Simulation summary

r2SCAN+U run on CaMnO3 (space group R-3) finished: magnetic moment = 0.0 μ_B/atom
vdW-DF-cx run on Mo2CClF (space group P3m1) finished: volume per atom = 14 Å^3/atom
GGA-PBE run on NiAgRu2 (space group I4/mmm) (remark: doubtful: it includes the strain energy of another functional's geometry) finished: formation energy = 0.5 eV atom⁻¹
an optimally tuned hybrid (PBE-based, with a spin-orbit correction) run on LaN (space group R3m) finished: computed lowest direct band gap minus fundamental band gap from the optimally tuned hybrid = 0.00 eV
r2SCAN+D4 run on ZrTeSe (space group P3m1) finished: volume per atom = 29 Å^3/atom
r²SCAN run on half-Heusler YPtBi finished: magnetic moment = 0.0 μ_B/atom
r²SCAN run on CsClO4 (space group I4_1/amd) finished: formation energy = -0.8 eV atom⁻¹ [observed: CsClO4 (orthorhombic, Pnma): formation enthalpy -103.86 kcal/mol, or -0.75064 eV/atom (298 K)]
r2SCAN+U run on SrMnHf2O6 (space group Pmn2_1) finished: ρ = 7.77 g/cc, decomposition energy ΔEd (compound minus competing phases) = 60 meV per atom